First-principles data

In2Ga2NAs3 [Cm] by hybrid DFT (HSE06) => ΔHf -0.2 eV per atom
Sc2ZrC4 [P4/mmm] by DFT (PBEsol) => ΔHf -0.6 eV per atom
Sr3Ta2O7 [I4/mmm], neutral O vacancy (site 3 of 3), 24-atom cell by optPBE-vdW => D(E) averaged from about 0.4 eV below to about 0.4 eV above EF 0.308 states/eV per atom
BaSr2Mg2 [P4/mbm] by DFT (r2SCAN) (remark: metallic, and in good metals electrons carry most of the heat) => bulk modulus divided by modulus of rigidity 2.11, longitudinal elastic wave velocity (vl) 3.11 km s⁻¹, sound velocity vT (shear mode) 1.68 km s⁻¹, average speed of sound 1.87 km s⁻¹, Debye temperature θD 157 K, minimum lattice contribution to the thermal conductivity 0.29 W/m·K
BiUTe [P4/nmm] by r2SCAN+rVV10 => unscreened intraband plasma energy 3.95 eV, unscreened plasma energy (minimum over polarisation directions) 0.65 eV, energy of the lowest plasmon mode 15.47 eV, solar absorptance αs (opaque) 50 %, T_vis of a 10 nm film 47 %, width of the energy range where the principal components of Re ε differ in sign 0.72 eV
Ag2(PF6)F2 [P-3m1] by DFT (r2SCAN) => Ag 4d partial density of states at the Fermi level per eV per Ag atom 0.29, P 3p partial density of states at the Fermi level per eV per P atom 0.001, F 2p partial density of states at the Fermi level per eV per F atom 0.029
MnS(100) (Fm-3m) deposited on Al2O3(11-23) (R-3c), fit 2 by r2SCAN+rVV10 => W_sep 1.37 J/m2, shortest interfacial contact distance 2.09 Å, dipole-induced potential shift at the interface 0.898 eV
Ba3Mn2WO9 [P-3m1] by hybrid DFT (HSE06) => computed band gap 0.0 eV
Ni2PdBi4 [C2/m] by DFT (r2SCAN) => ε2^inter(3 eV) 14, ε2^inter(5 eV) 5.7
C3H3O2N4I [P-1] by r2SCAN+rVV10 => number of electrons in occupied 2p states per N atom 2.7, occupied N 2p band centre relative to the VBM -5.27 eV, number of electrons in occupied 5p states per I atom 4.7, occupied I 5p band centre relative to the VBM -1.63 eV
LiP4N7 [C2/c] by r2SCAN shifted to the HSE06 gap => direct absorption onset at α = 1 μm⁻¹ 5.80 eV, computed onset–gap separation (E_onset − E_gap) 0.59 eV, direct absorption onset at α = 10 μm⁻¹ 6.40 eV, linear absorption coefficient (direct transitions, 589 nm) 0.00 per μm, ideal solar cell efficiency for a 0.5 μm thick absorber with direct absorption only 0.0 %
alpha-MoSi2, dilute As solute by DFT (r2SCAN) (remark: it replaces Si) => enthalpy of solution at saturation 0.70 eV, volume change 2.8 Å³ per solute atom
TiIr3/c-BN(001) stack by r2SCAN with HSE06 band edges (remark: this method failed its lab check) => n-SBH 3.78 eV, p-SBH 2.00 eV
CsCaMnBr5 [C2/c] by r2SCAN+U+rVV10 => mean Mn spin moment together with the spin it induces in its surroundings 5 Bohr magnetons
ZrTiSnS6 [P3m1], +2% strain applied along the [11-20] axis by r2SCAN+D3(BJ) => minimum optical phonon frequency ω_min at the Γ point (imaginary modes negative) 23.38 cm-1
ScSbSe3 [P21/m], Te-on-Sb substitution (TeSb) by r2SCAN+rVV10 with HSE06 band edges => (0/+1) CTL above the VBM 0.23 eV, (0/+1) CTL below the CBM 0.90 eV, (−1/0) CTL above the VBM 0.29 eV, (−1/0) CTL below the CBM 0.84 eV
scacchite (MnCl2) by vdW-DF2 => computed minimum direct band gap 2.05 eV
NbSi2C3 [P63mc] by DFT (r2SCAN) (remark: doubtful) => ρ(300 K) 213 μΩ-cm
Hf3Zn2Ga2 [Immm] by DFT (r2SCAN) => number of electrons in occupied 4p states per Ga atom 2.7, occupied Ga 4p band centre relative to EF -2.94 eV
Ca3Rh2In2 [Pbcm] by DFT (r2SCAN) => ΔHf -0.6 eV per atom
Nd3FeGaS7 [P63] by DFT (r2SCAN) => valence-band separation Ev1 − Ev2 within the VBM spin channel 0.81 eV
Ba5Mg2(0 1 0) [Ibam], Ba-terminated, with Mg beneath by DFT (r2SCAN) => outward displacement of the outermost Ba atoms relative to the slab centre -0.04 Å
SrY2Ga6 [P6/mmm] by DFT (r2SCAN) => Sr 4d partial density of states at the Fermi level per eV per Sr atom 0.46, Y 4d partial density of states at the Fermi level per eV per Y atom 0.76, Ga 4s partial density of states at the Fermi level per eV per Ga atom 0.017, Ga 4p partial density of states at the Fermi level per eV per Ga atom 0.22
Li4MoO5 [P-1] by DFT (r2SCAN) => dimensionless Fröhlich coupling strength for electrons 4.80, Eb (electron polaron) 414 meV, effective mass of the electron polaron 14 m0, effective LO phonon energy ħω_LO 80 meV